Calculated properties

* Al5Pd3Ru3Sn (space group Cmm2), (001) in-plane biaxial strain of +0.5%: PBEsol+DMFT electronic heat capacity coefficient γ 6.12 mJ/(mol K²)